Simulation summary

ScGeSbSe4 (R3m) | r²SCAN+rVV10 | volume of the unit cell (hexagonal axes, 21 atoms): 526.8 Å³ | volume per atom: 25.09 Å³
C2GaPbSc4 (P-6m2) | HSE06 | volume of the unit cell (8 atoms): 143.9 Å³ | volume per atom: 17.98 Å³
C2Si2U3 (I4/mmm) | mBEEF (remark: doubtful) | volume of the unit cell (Z = 2): 215.4 Å³
S3SeSnZn2 (Cm) | PBEsol | volume of the unit cell (Z = 2): 313.7 Å³
In5N8Y3 (Cmm2) | PET-MAD-S 1.6+D3(BJ) (machine-learned potential) | volume of the unit cell (32 atoms): 421.2 Å³
AlCuPt2 (P4/mmm) | r2SCAN | volume of the unit cell: 55.00 Å³ | number of atoms in the cell: 4 | volume per atom: 13.75 Å³
Si6Ti2Zr (Cmcm) | r2SCAN | volume of the unit cell: 542.2 Å³ | number of formula units Z: 4 | volume per atom: 15.06 Å³
PbPt5 (Cmmm) | HSE06 | volume of the unit cell: 196.4 Å³ | number of formula units Z: 2
Pd4Zn3Al (P4/mmm) | r2SCAN | volume of the unit cell: 112.1 Å³ | number of atoms in the cell: 8
SnGe3Pb6 (I-4m2) | HISS | volume of the unit cell (20 atoms): 684.6 Å³
NiPdGe2 (Pmc21) | r2SCAN | volume of the unit cell: 117.6 Å³ | number of atoms in the cell: 8
Cu2TiY (P4/mmm) | r2SCAN | volume of the unit cell (Z = 1): 69.13 Å³ | volume per atom: 17.28 Å³
Al2Cu2IrPt (Fmm2) | HSEsol+SOC | volume of the unit cell: 336.2 Å³ | number of formula units Z: 4 | volume per atom: 14.01 Å³
AlBa2O6Ta (Fm-3m) | HSE06 | volume of the unit cell (40 atoms): 503.5 Å³
Au2Ga2SeTe3 (C2) | LDA | volume of the unit cell: 437.4 Å³ | number of atoms in the cell: 16 | volume per atom: 27.34 Å³
SSeZn2 (P-4m2) | Stillinger-Weber (force field) | volume of the unit cell: 85.95 Å³ | number of formula units Z: 1